Task: estimate the r2SCAN result for IrNi (P4/mmm, #123).
Answer: Fermi-level density of states 0.86 per eV per atom

Q: What does r²SCAN+rVV10 give for Cl₂Cs₆S (Pnnm, #58)?
A: The Fermi-level density of states is 0.14 per eV per atom.

Task: estimate the r2SCAN result for CuNi₂Y₂ (Immm, #71).
Answer: Fermi-level density of states 0.56 per eV per atom

Task: estimate the r2SCAN result for AgMgZn₃ (P2₁/m, #11).
Answer: Fermi-level density of states 0.29 per eV per atom

Task: estimate the r2SCAN result for ZrNbO4 (P21/c).
Answer: Fermi-level density of states 0.19 per eV per atom

Task: estimate the r2SCAN result for NiGeTe (Pmn21).
Answer: Fermi-level density of states 0.39 per eV per atom

Q: What does r2SCAN give for Ca2Au4Ga3Ge (P-4m2)?
A: The Fermi-level density of states is 0.37 per eV per atom.

Q: What does r2SCAN give for W2CoIr9 (P4/mmm)?
A: The Fermi-level density of states is 0.47 per eV per atom.

Task: estimate the r2SCAN result for AgBaSn (P6₃/mmc, #194).
Answer: Fermi-level density of states 1.01 per eV per atom

Q: What does r2SCAN give for AlCTaTi (P6₃mc, #186)?
A: The Fermi-level density of states is 0.32 per eV per atom.

Q: What does r2SCAN give for Y4CoGa3 (Pmm2)?
A: The Fermi-level density of states is 0.64 per eV per atom.

Q: What does r2SCAN give for NiNpOsU (F-43m, #216)?
A: The Fermi-level density of states is 0.66 per eV per atom.